Calculated properties

MnSb3(PO4)6 [P1] was studied in r²SCAN+U and HSE06 (remark: signs depend on the cell's orientation), where its piezoelectric stress coefficient (e21) equals 0.03 C/m², its piezoelectric stress coefficient (e22) equals -0.01 C/m², its piezoelectric stress coefficient (e23) equals 0.04 C/m², its piezoelectric stress coefficient (e24) equals -0.09 C/m², its piezoelectric stress coefficient (e25) equals -0.08 C/m² and its piezoelectric stress coefficient (e26) equals -0.02 C/m².
KIO2F2 [Pca21] was studied in r2SCAN (remark: signs depend on the cell's orientation), where its piezoelectric stress coefficient (e15) equals 0.13 C/m², its piezoelectric stress coefficient (e24) equals 0.14 C/m², its piezoelectric stress coefficient (e31) equals 0.01 C/m², its piezoelectric stress coefficient (e32) equals 0.18 C/m² and its piezoelectric stress coefficient (e33) equals 0.56 C/m².
Al2SeS2 [I41md] was studied in r²SCAN+rVV10 and r²SCAN (remark: signs depend on the cell's orientation), where its piezoelectric stress coefficient (e15) equals -0.13 C/m², its piezoelectric stress coefficient (e31) equals -0.16 C/m² and its piezoelectric stress coefficient (e33) equals 0.08 C/m².
Within r²SCAN+rVV10 and r²SCAN, low-temperature germanium disulfide [Fdd2] (remark: signs depend on the cell's orientation) is found to have a piezoelectric stress coefficient (e15) of -0.03 C/m², a piezoelectric stress coefficient (e24) of -0.07 C/m², a piezoelectric stress coefficient (e31) of -0.13 C/m², a piezoelectric stress coefficient (e32) of 0.04 C/m² and a piezoelectric stress coefficient (e33) of -0.07 C/m².